We ran r2SCAN with HSE06 band edges on a Nb₃Au₂/Cd₂SeTe (001) stack (remark: this method failed its lab check) and found that its electron barrier is 0.04 eV and its hole barrier is 1.05 eV.

When ErSi on Si(001), with segregated Sn is calculated with r2SCAN with HSE06 band edges (remark: this method failed its lab check; 4f levels left out), the electron barrier is 0.43 eV and the hole barrier is 0.69 eV.

When RuSb on 6H-SiC(0001) is calculated with r2SCAN with HSE06 band edges (remark: this method failed its lab check), the electron barrier is 0.64 eV and the hole barrier is 2.26 eV.

We ran r2SCAN with hybrid band edges on a-Sc₀.₆Nb₀.₄O₁.₃₈N₀.₃₅ on top of GaN (remark: a learned potential made the glass; this method failed a lab check: barrier for electrons) and found that its electron barrier is 0.932 eV.

We ran r2SCAN with HSE06 band edges on HfSi2 on 3C-SiC(110) (remark: this method failed its lab check) and found that its electron barrier is 0.62 eV and its hole barrier is 1.60 eV.

We ran r2SCAN with HSE06 band edges on a Cu₂Sb/GaN (0001) stack (remark: this method failed its lab check) and found that its electron barrier is 0.90 eV and its hole barrier is 2.25 eV.